{"compound": "BiSCl", "space_group": "P6_3mc", "method": "rev-vdW-DF2", "unit cell volume (6 atoms) [Å³]": 168.1}
{"compound": "Al2InP2Sb", "space_group": "Imm2", "method": "revPBE0", "unit cell volume [Å³]": 300.3, "number of atoms in the cell": 12}
{"compound": "In2TeS", "space_group": "Amm2", "method": "PET-OMat-S (machine-learned potential)", "unit cell volume [Å³]": 973.2, "number of formula units Z": 8}
{"compound": "C15 Ir2Nd", "method": "r²SCAN", "unit cell volume (24 atoms) [Å³]": 447.4}
{"compound": "MgGa2GeN4", "space_group": "I-42m", "method": "r²SCAN", "unit cell volume [Å³]": 184.5, "number of formula units Z": 2}
{"compound": "SrO", "space_group": "P6_3/mmc", "method": "r²SCAN", "unit cell volume [Å³]": 68.18, "number of formula units Z": 2}
{"compound": "V3Zn2MgO8", "space_group": "P-1", "method": "r²SCAN+U", "unit cell volume [Å³]": 147.0, "number of atoms in the cell": 14}
{"compound": "Al7P2NSb4", "space_group": "R3m", "method": "GGA-PBEsol", "unit cell volume (hexagonal axes) [Å³]": 996.4, "number of formula units Z": 3}
{"compound": "Mo2VCa2Rb3O12", "space_group": "C2", "method": "r²SCAN", "unit cell volume [Å³]": 1374, "number of atoms in the cell": 80}
{"compound": "Ti4BaO9", "space_group": "Pmmn", "method": "r²SCAN", "unit cell volume (28 atoms) [Å³]": 348.9}
{"compound": "W7NbSe16", "space_group": "P-6m2", "method": "r²SCAN+rVV10", "unit cell volume [Å³]": 498.2, "number of formula units Z": 1}
{"compound": "β-InSe", "space_group": "P6_3/mmc", "method": "PBE+D3(BJ)", "unit cell volume [Å³]": 236.3, "number of atoms in the cell": 8}
{"compound": "ZnSr2Ba", "space_group": "P4/mmm", "method": "BLYP", "unit cell volume (Z = 1) [Å³]": 183.1}
{"compound": "Ga2TeSe", "space_group": "R3m", "method": "HSE06+D3", "unit cell volume (hexagonal axes) [Å³]": 341.6, "number of formula units Z": 3}
{"compound": "Ta2Nb2CN3", "space_group": "Pmm2", "method": "r²SCAN", "unit cell volume [Å³]": 87.75, "number of formula units Z": 1}
{"compound": "Pt3RhFe2", "space_group": "Cmmm", "method": "r²SCAN", "unit cell volume (Z = 2) [Å³]": 170.5}
{"compound": "Ir2Cr", "space_group": "Cm", "method": "MACE-MPA-0 (machine-learned potential)", "unit cell volume (12 atoms) [Å³]": 163.4}
{"compound": "MoLiC2", "space_group": "R-3m", "method": "r²SCAN", "unit cell volume (hexagonal axes, 12 atoms) [Å³]": 126.7}
{"compound": "UCsF6", "space_group": "R-3", "method": "LDA+U", "unit cell volume (hexagonal axes) [Å³]": 411.6, "number of atoms in the cell": 24}
{"compound": "TaAgO3", "space_group": "R-3c", "method": "PET-OMAD-S (machine-learned potential)", "unit cell volume (hexagonal axes) [Å³]": 358.5, "number of atoms in the cell": 30, "volume per atom [Å³]": 11.95}
{"compound": "rock-salt CdS", "space_group": "Fm-3m", "method": "r²SCAN", "unit cell volume [Å³]": 162.2, "number of formula units Z": 4}
{"compound": "RhCr3Co2S8", "space_group": "R-3m", "method": "r²SCAN", "unit cell volume (hexagonal axes, Z = 3) [Å³]": 723.7}
{"compound": "Th2KN3", "space_group": "P-3m1", "method": "r²SCAN", "unit cell volume (6 atoms) [Å³]": 114.8, "volume per atom [Å³]": 19.14}
{"compound": "NbInTl2Te4", "space_group": "I-42m", "method": "r²SCAN+rVV10", "unit cell volume (Z = 2) [Å³]": 556.5}
{"compound": "Pt8OsFe7", "space_group": "I4/mmm", "method": "r²SCAN", "unit cell volume [Å³]": 448.6, "number of formula units Z": 2, "volume per atom [Å³]": 14.02}
{"compound": "LiNi", "space_group": "Pm-3m", "method": "HSE12s+SOC", "unit cell volume (Z = 1) [Å³]": 21.77}
{"compound": "Ir2Y5O12", "space_group": "C2/m", "method": "r²SCAN", "unit cell volume [Å³]": 503.1, "number of atoms in the cell": 38}
{"compound": "RuNb2TaN4", "space_group": "P3m1", "method": "r²SCAN", "unit cell volume (Z = 1) [Å³]": 86.12, "volume per atom [Å³]": 10.76}
{"compound": "Mg2SiO4", "space_group": "Fd-3m", "method": "rigid-ion Morse (force field)", "unit cell volume (56 atoms) [Å³]": 542.0, "volume per atom [Å³]": 9.679}
{"compound": "AuTaO4", "space_group": "C2/c", "method": "r²SCAN", "unit cell volume (24 atoms) [Å³]": 403.7}
{"compound": "CoPd4Ni2Cu", "space_group": "P4mm", "method": "EAM (force field)", "unit cell volume [Å³]": 105.8, "number of formula units Z": 1, "volume per atom [Å³]": 13.23}
{"compound": "TiCaO3", "space_group": "P2_1/c", "method": "r²SCAN", "unit cell volume (Z = 4) [Å³]": 256.4, "volume per atom [Å³]": 12.82}